DFT results

monoclinic CoNiCu3 (space group Cm, No. 8) | r2SCAN | volume of the unit cell (Z = 2) 111.2 Å³
orthorhombic BaZnOS (space group Cmcm, No. 63) | HSE06 | volume of the unit cell (Z = 4) 313.3 Å³